## Na2HfSi2O7 in P-1
r2SCAN meta-GGA results
45 component of the elastic stiffness tensor in Voigt notation: 9.7 GPa
46 component of the elastic stiffness tensor in Voigt notation: 25.0 GPa
56 component of the elastic stiffness tensor in Voigt notation: -19.1 GPa

## Y(SeO$_{3}$)F in P-1, triclinic
r2SCAN meta-GGA results
44 component of the elastic stiffness tensor in Voigt notation: 27.6 GPa
55 component of the elastic stiffness tensor in Voigt notation: 11.7 GPa
66 component of the elastic stiffness tensor in Voigt notation: 12.4 GPa
14 component of the elastic stiffness tensor in Voigt notation: -10.0 GPa
15 component of the elastic stiffness tensor in Voigt notation: -6.7 GPa
16 component of the elastic stiffness tensor in Voigt notation: 6.5 GPa

## Cr$_{2}$Al in P-3m1, trigonal
r2SCAN meta-GGA results
11 component of the elastic stiffness tensor in Voigt notation: 278 GPa
12 component of the elastic stiffness tensor in Voigt notation: 38.7 GPa
13 component of the elastic stiffness tensor in Voigt notation: 11.6 GPa
33 component of the elastic stiffness tensor in Voigt notation: 298 GPa
44 component of the elastic stiffness tensor in Voigt notation: 96.2 GPa
14 component of the elastic stiffness tensor in Voigt notation: -41.6 GPa

## Sr$_{2}$Pd$_{3}$P$_{3}$ in Immm, orthorhombic
r2SCAN meta-GGA results
11 component of the elastic stiffness tensor in Voigt notation: 168 GPa
12 component of the elastic stiffness tensor in Voigt notation: 63.2 GPa
13 component of the elastic stiffness tensor in Voigt notation: 81.0 GPa
22 component of the elastic stiffness tensor in Voigt notation: 139 GPa
23 component of the elastic stiffness tensor in Voigt notation: 63.2 GPa
33 component of the elastic stiffness tensor in Voigt notation: 183 GPa